Computed values

With r²SCAN, we obtain for monoclinic tantalum niobium carbide (Ta2NbC2) [C2/c, #15] an electronic density of states N(EF) with SO coupling of 0.34 per eV per atom and a SOC-corrected cohesive energy of 7.98 eV atom⁻¹.
With r²SCAN, we obtain for tetragonal Mn-Au-Zn compound MnAu3Zn2 [P4/mmm, #123] an electronic density of states N(EF) with SO coupling of 0.29 per eV per atom.
Calculations on monoclinic rhenium nitride (ReN2) [P21/c, #14] with r²SCAN yield an electronic density of states N(EF) with SO coupling of 0.03 per eV per atom.
With r²SCAN, we obtain for trigonal CHf4NS2 [P-3m1, #164] an electronic density of states N(EF) with SO coupling of 0.32 per eV per atom and a SOC-corrected cohesive energy of 6.86 eV atom⁻¹.
Calculations on monoclinic Mg-Pd-Pt compound MgPd4Pt2 [C2/m, #12] with r²SCAN yield an electronic density of states N(EF) with SO coupling of 1.03 per eV per atom.
Calculations on tetragonal lanthanum rhodium gold germanide (La2RhAu3Ge4) [P-4m2, #115] with r²SCAN yield an electronic density of states N(EF) with SO coupling of 0.53 per eV per atom.
With r²SCAN, we obtain for hexagonal Hf-Co compound Hf7Co3 [P63mc, #186] an electronic density of states N(EF) with SO coupling of 0.94 per eV per atom and a SOC-corrected cohesive energy of 5.79 eV atom⁻¹.
Calculations on monoclinic Y-Au-Ga compound YAuGa [C2/m, #12] with r²SCAN yield an electronic density of states N(EF) with SO coupling of 0.34 per eV per atom.
Calculations on hexagonal Ca-Zn-Pb compound CaZnPb [P63/mmc, #194] with r²SCAN yield an electronic density of states N(EF) with SO coupling of 0.11 per eV per atom.
With r²SCAN+rVV10, we obtain for Lu5Au2Te2 [Cmce] an electronic density of states N(EF) with SO coupling of 0.77 per eV per atom.
Calculations on monoclinic Ca-Cu-Sn compound Ca2Cu2Sn3 [C2/m, #12] with r²SCAN yield an electronic density of states N(EF) with SO coupling of 0.48 per eV per atom.
With r²SCAN+rVV10, we obtain for rhombohedral potassium manganese neptunium telluride (K4MnNp3Te8) [R-3m, #166] an electronic density of states N(EF) with SO coupling of 0.23 per eV per atom.
Calculations on orthorhombic Pr-Pt-Al compound PrPtAl [Pnma, #62] with r²SCAN yield an electronic density of states N(EF) with SO coupling of 0.59 per eV per atom.
With r²SCAN, we obtain for orthorhombic Ba-Au-Sn compound BaAuSn4 [Cmcm, #63] an electronic density of states N(EF) with SO coupling of 0.47 per eV per atom.
Calculations on PtSnTe [Pca21] with r²SCAN yield an electronic density of states N(EF) with SO coupling of 0.007 per eV per atom.
Calculations on La2GaTe [P4/mmm] with r²SCAN+rVV10 yield an electronic density of states N(EF) with SO coupling of 0.75 per eV per atom.